Computed values

- orthorhombic MgCaGe (Pnma, orthorhombic), Mg interstitial, in the growth limit that most favours this defect: r²SCAN with HSE06 band edges (remark: further charges may be stable) formation energy with Fermi level in mid gap 2.93 eV
- tetragonal zinc aluminum selenide (I-4, tetragonal), Se-on-Al antisite, Wyckoff position 2b at (0, 0, 0.5), most favourable chemical potential limit for the defect: r²SCAN with HSE06 band edges (remark: further charges may be stable) formation energy with Fermi level in mid gap 1.77 eV
- CaCrO4 (I41/amd), As on Cr's site, in the growth that favours it most: r²SCAN with HSE06 band edges (remark: further charges may be stable) formation energy with Fermi level in mid gap 1.50 eV
- dolomite-type MgSnB2O6, H in an interstitial position, in the growth limit that most favours this defect: r²SCAN with HSE06 band edges formation energy with Fermi level in mid gap 1.07 eV
- triclinic RbZn2HP2O8 (P-1, triclinic), vacant Rb site, in the growth limit that most favours this defect: r²SCAN with HSE06 band edges (remark: further charges may be stable) formation energy with Fermi level in mid gap 0.33 eV
- cubic InYF6 (Fm-3m, cubic), Sn replacing In, in the growth limit that most favours this defect: r²SCAN with HSE06 band edges formation energy with Fermi level in mid gap -0.87 eV
- monoclinic InCuSrS3 (P21/m, monoclinic), Ho replacing Sr, in the growth limit that most favours this defect: r²SCAN with HSE06 band edges (remark: further charges may be stable) formation energy with Fermi level in mid gap 1.13 eV
- 4BS (4BS), Cl replacing O, 4e site, x = 0.14, y = 0.67, z = 0.21, in the growth limit that most favours the defect: r²SCAN with HSE06 band edges (remark: further charges may be stable) formation energy with Fermi level in mid gap 0.39 eV
- trigonal CaSr2O3 (P-3m1, trigonal), Sr-on-Ca antisite, in the growth limit that most favours this defect: r²SCAN with HSE06 band edges formation energy with Fermi level in mid gap -0.03 eV
- orthorhombic SnZrS3 (Pnma, orthorhombic), vacant Zr site, in the growth limit that most favours this defect: r²SCAN+rVV10 with HSE06 band edges (remark: further charges may be stable) formation energy with Fermi level in mid gap 2.58 eV
- rhombohedral Ca8AsP3I4 (R-3m, rhombohedral), P-on-As antisite, in the growth limit that most favours this defect: r²SCAN+rVV10 with HSE06 band edges formation energy with Fermi level in mid gap 0.01 eV
- trigonal ordered Mg0.5Hg0.5Se (P3m1, trigonal), Co replacing Mg, in the growth limit that most favours this defect: r²SCAN+rVV10 with HSE06 band edges formation energy with Fermi level in mid gap 0.24 eV
- tetragonal BeHgSe2 (I-42d, tetragonal), F replacing Se, in the growth limit that most favours this defect: r²SCAN with HSE06 band edges formation energy with Fermi level in mid gap 1.45 eV
- orthorhombic zinc diselenite (Pbcn, orthorhombic), Ho replacing Zn, in equilibrium with the competing phases the host would decompose into: r²SCAN with HSE06 band edges (remark: further charges may be stable) formation energy with Fermi level in mid gap 1.25 eV
- wurtzite indium(III) arsenide, Zn replacing In, in the growth limit that most favours this defect: r²SCAN+rVV10 with HSE06 band edges formation energy with Fermi level in mid gap 0.32 eV
- tetragonal GaAg2BSe4 (I-4, tetragonal), Ga-on-Ag antisite, 2a site, fractional coordinates 0, 0, 0, growth limit where the defect forms most readily: r²SCAN with HSE06 band edges (remark: further charges may be stable) formation energy with Fermi level in mid gap 2.41 eV
- CoNbO4 (C2/m), interstitial Co, in equilibrium with the phases into which the crystal would decompose: r²SCAN with HSE06 band edges (remark: further charges may be stable) formation energy with Fermi level in mid gap 1.84 eV
- tetragonal AlCd2AgS4 (I-42m, tetragonal), H in an interstitial position, in the growth limit that most favours this defect: r²SCAN with HSE06 band edges formation energy with Fermi level in mid gap 1.23 eV
- half-Heusler BiNiDy, vacant Ni site, in the growth limit that most favours this defect: r²SCAN with HSE06 band edges formation energy with Fermi level in mid gap 0.29 eV
- tetragonal AgCsO (I4/mmm, tetragonal), O interstitial, in the growth limit that most favours this defect: r²SCAN+rVV10 with HSE06 band edges (remark: further charges may be stable) formation energy with Fermi level in mid gap 1.48 eV
- hexagonal magnesium cyanamide (P63/mmc, hexagonal), S replacing N, in the growth limit that most favours this defect: r²SCAN with HSE06 band edges formation energy with Fermi level in mid gap 4.53 eV
- SrIn2Se4 (Fddd), Sr vacancy, site 8b at 0.12 0.12 0.62, in the growth that favours it most: r²SCAN+rVV10 with HSE06 band edges formation energy with Fermi level in mid gap 1.18 eV
- beta-ruthenium tetraphosphide (P-1, triclinic), O replacing P, 2i site at (0.27, 0.43, 0.45), under the growth conditions most favorable for the defect: r²SCAN with HSE06 band edges formation energy with Fermi level in mid gap 2.24 eV
- Sr2ZnP2 (Cmc21), Zn vacancy, in the growth that favours it most: r²SCAN+rVV10 with HSE06 band edges formation energy with Fermi level in mid gap 0.83 eV
- monoclinic SrSiN2 (P21/c, monoclinic), S replacing N, 4e site, x = 0.29, y = 0.09, z = 0.92, in the growth limit that most favours the defect: r²SCAN with HSE06 band edges (remark: further charges may be stable) formation energy with Fermi level in mid gap 3.21 eV
- monoclinic TlSbP2S6 (P21, monoclinic), As replacing S, 2a site, fractional coordinates 0.17, 0.41, 0.52, growth limit where the defect forms most readily: r²SCAN+rVV10 with HSE06 band edges formation energy with Fermi level in mid gap 0.33 eV
- monoclinic BiBaBS4 (C2/m, monoclinic), Bi-on-Ba antisite, in the growth limit that most favours this defect: r²SCAN with HSE06 band edges (remark: further charges may be stable; From another starting structure this defect rearranged the whole cell, so a lower form exists, its energies are upper limits, and its levels may be wrong) formation energy with Fermi level in mid gap 0.06 eV
- diamond cubic silicon, H on a lattice site, in the growth limit that most favours this defect: r²SCAN with HSE06 band edges formation energy with Fermi level in mid gap 3.89 eV
- orthorhombic Hf2CuLaN4 (Cmcm, orthorhombic), vacant La site, in equilibrium with the competing phases the host would decompose into: r²SCAN with HSE06 band edges formation energy with Fermi level in mid gap 3.31 eV
- monoclinic BaAsSe3 (P21/c, monoclinic), Cl replacing Se, 4e site, x = 0.13, y = 0.19, z = 0.95, in the growth limit that most favours the defect: r²SCAN+rVV10 with HSE06 band edges formation energy with Fermi level in mid gap 1.23 eV
- monoclinic barium magnesium disilicate (C2/c, monoclinic), F replacing O, 8f position, fractional coordinates 0.11, 0.13, 0.13, synthesis conditions most favouring the defect: r²SCAN with HSE06 band edges formation energy with Fermi level in mid gap 0.01 eV
- 2H-silver cobalt oxide (P63/mmc, hexagonal), F replacing O, in the growth limit that most favours this defect: r²SCAN with HSE06 band edges (remark: further charges may be stable) formation energy with Fermi level in mid gap 1.02 eV